First-principles data

At the r2SCAN+rVV10 level, CsNa3Sr4Cl12 in Im-3 shows an asymmetry parameter η of the Sr EFG tensor of 0.00, an unsigned quadrupole coupling constant (QCC) of Sr of 3.41 MHz, a highest pure quadrupole resonance frequency of strontium of 0.569 MHz, a principal component of the electric field gradient at the chlorine site of -2.03 ×10²¹ V/m², an asymmetry parameter η of the Cl EFG tensor of 0.79 and an unsigned quadrupole coupling constant (QCC) of Cl of 4.01 MHz. At the r²SCAN level, Ca4MgB3N6 in Im-3m shows an asymmetry parameter η of the B EFG tensor of 0.00, an unsigned quadrupole coupling constant (QCC) of B of 3.38 MHz, a highest pure quadrupole resonance frequency of boron of 1.69 MHz, a principal component of the electric field gradient at the nitrogen site of -0.53 ×10²¹ V/m², an asymmetry parameter η of the N EFG tensor of 0.00 and an unsigned quadrupole coupling constant (QCC) of N of 0.262 MHz. At the r2SCAN+rVV10 level, LiCr2TiSe6 in P-3m1 shows an asymmetry parameter η of the Ti EFG tensor of 0.00, an unsigned quadrupole coupling constant (QCC) of Ti of 10.2 MHz and a highest pure quadrupole resonance frequency of titanium of 2.19 MHz. At the r2SCAN+U level, PrCu3Fe4O12 in Im-3 shows an asymmetry parameter η of the Fe EFG tensor of 0.00, a principal component of the electric field gradient at the oxygen site of -8.54 ×10²¹ V/m², an asymmetry parameter η of the O EFG tensor of 0.96, an unsigned quadrupole coupling constant (QCC) of O of 5.29 MHz and a highest pure quadrupole resonance frequency of oxygen of 1.41 MHz. According to r²SCAN, Cs2NaIrF6 in R-3m has an asymmetry parameter η of the Na EFG tensor of 0.00. At the r²SCAN level, Tl2Hg(SeO3)2 in R-3m shows an asymmetry parameter η of the Tl EFG tensor of 0.00, a principal component of the electric field gradient at the selenium site of -32.5 ×10²¹ V/m², an asymmetry parameter η of the Se EFG tensor of 0.00, a principal component of the electric field gradient at the oxygen site of 12.9 ×10²¹ V/m² and an asymmetry parameter η of the O EFG tensor of 0.28. At the r2SCAN+U level, ZnCoAl4O8 in F-43m shows an asymmetry parameter η of the Al EFG tensor of 0.00, an unsigned quadrupole coupling constant (QCC) of Al of 3.28 MHz and a highest pure quadrupole resonance frequency of aluminum of 0.984 MHz. According to r2SCAN+U, MnCr2IrO8 in Cmmm has an asymmetry parameter η of the Mn EFG tensor of 0.94, an unsigned quadrupole coupling constant (QCC) of Mn of 24.6 MHz, a highest pure quadrupole resonance frequency of manganese of 6.56 MHz, a principal component of the electric field gradient at the chromium site of -4.27 ×10²¹ V/m² and an asymmetry parameter η of the Cr EFG tensor of 0.25. At the r²SCAN level, V7Si in I4/mmm shows an asymmetry parameter η of the Si EFG tensor of 0.00. At the r²SCAN level, Nb4Au2CN in P-3m1 shows an asymmetry parameter η of the C EFG tensor of 0.00, a principal component of the electric field gradient at the nitrogen site of -0.14 ×10²¹ V/m², an asymmetry parameter η of the N EFG tensor of 0.00, an unsigned quadrupole coupling constant (QCC) of N of 0.067 MHz and a highest pure quadrupole resonance frequency of nitrogen of 0.050 MHz. At the r²SCAN level, normal spinel MgGa2O4 shows an asymmetry parameter η of the O EFG tensor of 0.00, an unsigned quadrupole coupling constant (QCC) of O of 1.08 MHz and a highest pure quadrupole resonance frequency of oxygen of 0.324 MHz. At the r²SCAN level, Ba3SrAg2 in C2/m shows an asymmetry parameter η of the Sr EFG tensor of 0.10.